First-principles data

cubic Laves phase LaMg2 by r²SCAN => mean energy for a set of vacant lattice sites 1.51 eV
C2 S1 Sn1 Ti4 in P-6m2 by r²SCAN => R(450 nm) 44 %, R(550 nm) 49 %, R(633 nm) 51 %, R(650 nm) 51 %